PBEsol+DMFT predicts that TiNb2Ge [Cmcm] has a Sommerfeld coefficient γ of 8.192 mJ/(mol K²).
PBEsol+DMFT gives tetragonal WCo3 [P4/mmm] a Sommerfeld coefficient γ of 42.36 mJ/(mol K²).
DFT-r2SCAN predicts that orthorhombic V12FeSn3 [Pmmm] has an energy above the hull (EAH) of 61 meV/atom, an atomization energy per atom of 4.48 eV per atom, a DOS(EF) of 1.02 per eV per atom, a bare Sommerfeld coefficient of 38.6 mJ/(mol K²), a crystallographic density Dx of 7.35 g/cm³ and a SOC-corrected formation energy of -0.071 eV per atom.
DFT-r2SCAN gives orthorhombic HfTi5Rh6 [Immm] an energy above the hull (EAH) of 22 meV/atom, an atomization energy per atom of 6.02 eV per atom, a DOS(EF) of 0.78 per eV per atom, a bare Sommerfeld coefficient of 22.1 mJ/(mol K²), a crystallographic density Dx of 9.48 g/cm³ and a SOC-corrected formation energy of -0.818 eV per atom.
r²SCAN, harmonic predicts that orthorhombic PbTi2O6 [Pbcn] has a r2SCAN ratio of the top to the bottom of the first phonon gap (1 if gapless) of 1, a zero-point energy (r2SCAN) of 67.6 meV/atom and an entropy of lattice vibrations at 298 K at the r2SCAN level of 164.7 J/(mol K).
DFT-r2SCAN gives rhombohedral Ag3Zr3S8 [R-3m] an energy above the hull (EAH) of 34 meV/atom, an atomization energy per atom of 4.69 eV per atom, a DOS(EF) of 0.37 per eV per atom, a bare Sommerfeld coefficient of 12.0 mJ/(mol K²) and a crystallographic density Dx of 4.54 g/cm³.
PET-MAD, harmonic, on a structure that the potential relaxed and DFT didn't predicts that orthorhombic Zr2GeN4 [Pnma] has an edge ratio ν_high/ν_low of the lowest-lying vibrational band gap predicted by an ML potential (1 for a gapless spectrum) of 1, a ZPE (MLIP) of 73.6 meV/atom and a harmonic lattice entropy at 298 K from ML force field phonons of 122.5 J/(mol K).
PBEsol+DMFT predicts that Mo6Co7 [R-3m] has a Sommerfeld coefficient γ of 56.15 mJ/(mol K²).
DFT-r2SCAN gives tetragonal RuPdAl2 [P4/mmm] an energy above the hull (EAH) of 0.0 meV/atom, an atomization energy per atom of 5.29 eV per atom, a DOS(EF) of 0.18 per eV per atom, a bare Sommerfeld coefficient of 1.72 mJ/(mol K²) and a crystallographic density Dx of 8.02 g/cm³.
PBEsol+DMFT gives tetragonal Fe5Al4Si [P4/mmm] a Sommerfeld coefficient γ of 46.31 mJ/(mol K²).
PBEsol+DMFT predicts that Co2Pt2Ni3 [C2/m] (+2.4% uniaxial strain along [010], other dimensions held) has a Sommerfeld coefficient γ of 119.84 mJ/(mol K²).
DFT-r2SCAN gives orthorhombic MnSiON [Pca21] an energy above the hull (EAH) of 548 meV/atom, an atomization energy per atom of 4.99 eV per atom, a DOS(EF) of 0.03 per eV per atom, a bare Sommerfeld coefficient of 0.32 mJ/(mol K²) and a crystallographic density Dx of 4.19 g/cm³.
r²SCAN, quasi-harmonic to first order, at constant pressure, with the electrons' part, if any gives CsCl-type MnNi a heat capacity at constant pressure at room temperature (r2SCAN) of 47.0 J/(mol K).
DFT-r2SCAN gives hexagonal Ti4InC2As [P-6m2] an energy above the hull (EAH) of 35 meV/atom, an atomization energy per atom of 5.80 eV per atom, a DOS(EF) of 0.47 per eV per atom, a bare Sommerfeld coefficient of 8.80 mJ/(mol K²) and a crystallographic density Dx of 5.94 g/cm³.
PET-OMAD, anharmonic (SCPH), on a structure that the potential relaxed and DFT didn't gives orthorhombic caesium tungstate (Cs2WO4) [Pnma] (temperature: 600) a S_vib (600 K, SCPH, MLIP) of 354.9 J/(mol K), a lowest temperature of dynamical stability from SCPH with an MLIP of 0.0 K and a lattice anharmonicity σ at 600 K (SCPH with a machine-learned force field, zero-point effects omitted) of 0.42.
r²SCAN+rVV10 predicts that a-Zr0.59Hf0.41O2 (remark: a learned potential made the glass) has a vibrational entropy S_vib at room temperature of 2.33 k_B per atom and a zero-point energy (ZPE) of 67.8 meV/atom.
PBEsol+DMFT gives tetragonal NiSn2 [I4/mcm] a Sommerfeld coefficient γ of 3.501 mJ/(mol K²).
DFT-r2SCAN gives caesium nitrate-II (CsNO3) a CV,m at 50 K of 44.0 J/(mol K), a CV,m at 100 K of 64.0 J/(mol K), a CV,m at 200 K of 75.5 J/(mol K), a CV,m at 298 K of 84.5 J/(mol K), a CV,m at 600 K of 105.5 J/(mol K) and a CV,m at 1000 K of 116.0 J/(mol K).
PBEsol+DMFT predicts that hexagonal niobium(IV) carbide (NbC) [P-62m] has a Sommerfeld coefficient γ of 4.526 mJ/(mol K²). In experiments on NbC (Fm-3m), the Sommerfeld coefficient is 2.84 mJ/(mol K²) (nearly stoichiometric, composition closest to 1:1).
r²SCAN+rVV10, harmonic, at constant volume predicts that Ir8As8Te3Se5 [R3] has a CV(298 K) from r2SCAN harmonic phonons of 554 J/(mol K).
DFT-r2SCAN gives monoclinic Pt4CuGa [C2/m] an energy above the hull (EAH) of 30 meV/atom, an atomization energy per atom of 5.26 eV per atom, a DOS(EF) of 0.44 per eV per atom, a bare Sommerfeld coefficient of 6.24 mJ/(mol K²), a crystallographic density Dx of 17.59 g/cm³ and a SOC-corrected formation energy of -0.327 eV per atom.
DFT-r2SCAN gives rhombohedral Ca2CdOsO6 [R3] an energy above the hull (EAH) of 22 meV/atom, an atomization energy per atom of 5.09 eV per atom, a DOS(EF) of 0.32 per eV per atom, a bare Sommerfeld coefficient of 7.4 mJ/(mol K²), a crystallographic density Dx of 6.11 g/cm³ and a SOC-corrected formation energy of -2.056 eV per atom.
DFT-r2SCAN gives Sr2LaGe6 [P6/mmm] an energy above the hull (EAH) of 79 meV/atom, an atomization energy per atom of 3.98 eV per atom, a DOS(EF) of 0.41 per eV per atom, a bare Sommerfeld coefficient of 8.64 mJ/(mol K²) and a crystallographic density Dx of 5.51 g/cm³.
PBEsol+DMFT predicts that V2Al3 [P-1] has a Sommerfeld coefficient γ of 5.490 mJ/(mol K²).
DFT-r2SCAN predicts that tetragonal Ca5Rh2Au [I4/mcm] has an energy above the hull (EAH) of 0.0 meV/atom, an atomization energy per atom of 3.58 eV per atom, a DOS(EF) of 0.51 per eV per atom, a bare Sommerfeld coefficient of 9.68 mJ/(mol K²), a crystallographic density Dx of 4.87 g/cm³ and a SOC-corrected formation energy of -0.488 eV per atom.
r²SCAN+rVV10 predicts that GeTeSe [C2/m] has a CV,m at 50 K of 34.2 J/(mol K), a CV,m at 100 K of 54.6 J/(mol K), a CV,m at 200 K of 68.1 J/(mol K), a CV,m at 298 K of 71.7 J/(mol K), a CV,m at 600 K of 74.1 J/(mol K) and a CV,m at 1000 K of 74.4 J/(mol K).
r²SCAN+rVV10 predicts that monoclinic K2Hg2Br5 [C2/m] has an energy above the hull (EAH) of 103 meV/atom, an atomization energy per atom of 2.27 eV per atom, a DOS(EF) of 0.07 per eV per atom, a bare Sommerfeld coefficient of 1.53 mJ/(mol K²), a crystallographic density Dx of 4.84 g/cm³ and a SOC-corrected formation energy of -1.071 eV per atom.
a learned potential, harmonic, at constant volume, without any electrons' part, on a structure that the potential relaxed and DFT didn't predicts that rhombohedral copper(I) gallium oxide (CuGaO2) [R-3m] has a harmonic vibrational heat capacity at T = 298 K using a machine-learning force field (MLFF) of 75.6 J/(mol K).
DFT-r2SCAN gives orthorhombic Pd2NiAl [Fmmm] an energy above the hull (EAH) of 81 meV/atom, an atomization energy per atom of 4.65 eV per atom, a DOS(EF) of 0.51 per eV per atom, a bare Sommerfeld coefficient of 4.84 mJ/(mol K²) and a crystallographic density Dx of 9.29 g/cm³.
DFT-r2SCAN predicts that rhombohedral Al2B4N5Sb [R3] has a softest optical mode frequency at q = 0 (negative if unstable) of 190.6 cm⁻¹, a directionally averaged linear coefficient of thermal expansion (CTE) at room temperature of 4.831 ppm/°C, a macroscopic Grüneisen parameter at room temperature of 1.006, a Cp at room temperature of 171.1 J/(mol K) and a S_298.15 of 119.03 J/(mol K).
PBEsol+DMFT predicts that RhHf [Pm-3m] has a Sommerfeld coefficient γ of 4.338 mJ/(mol K²). Measurements on RhHf (phase not stated) find a Sommerfeld coefficient of 2.5 mJ/(mol K²) (annealed 2 h at 1300 °C, low-temperature specific heat).
r²SCAN+rVV10 predicts that MnTe2 [R-3m] has an energy above the hull (EAH) of 46 meV/atom, an atomization energy per atom of 3.19 eV per atom, a DOS(EF) of 0.31 per eV per atom, a bare Sommerfeld coefficient of 2.22 mJ/(mol K²), a crystallographic density Dx of 5.93 g/cm³ and a SOC-corrected formation energy of -0.366 eV per atom. Measurements on MnTe2 (Pa-3) find a density of 6.15 g/cm³ (from lattice constant) and a formation enthalpy of -30 kcal/mol (298 K).